W2MoNbS8 (P-6m2) by GFN1-xTB (tight binding) -> unit cell volume (12 atoms) 204.2 Å³
wurtzite BP (No. 186) by GFN1-xTB (tight binding) -> unit cell volume 47.93 Å³, number of atoms in the cell 4, volume per atom 11.98 Å³
M-type YTaO$_{4}$ by DFT-r2SCAN -> unit cell volume (Z = 4) 295.1 Å³, volume per atom 12.30 Å³
WTaSi (No. 63) by MACE-MPA-0 (machine-learned potential) (remark: doubtful: it relaxed to a cell whose proportions differ from the given one's by over 8%) -> unit cell volume (Z = 4) 185.2 Å³
Cu$_{2}$Au$_{5}$ (No. 15) by DFT-r2SCAN -> unit cell volume 447.7 Å³, number of formula units Z 4
CsYCdSe$_{3}$ (No. 63) by BEEF-vdW -> unit cell volume (Z = 4) 802.6 Å³
Co2Pt5Ru3Si5 (R3m) by DFT-PBEsol -> unit cell volume (hexagonal axes) 683.6 Å³, number of atoms in the cell 45
Y3InAlN5 (Cm) by DFT-PBEsol -> unit cell volume (Z = 2) 261.7 Å³
Hf$_{2}$ZrGeO$_{8}$ (No. 3) by DFT-PBEsol -> unit cell volume (12 atoms) 156.7 Å³, volume per atom 13.06 Å³
PbIBr (No. 87) by r2SCAN+rVV10 -> unit cell volume (Z = 8) 1063 Å³
InGa3S4 (P3m1) by PET-OMat-S+D3(BJ) (machine-learned potential) -> unit cell volume 180.3 Å³, number of atoms in the cell 8
Ag2CdMnBr6 (R3) by r2SCAN+U+rVV10 -> unit cell volume (hexagonal axes, 30 atoms) 794.7 Å³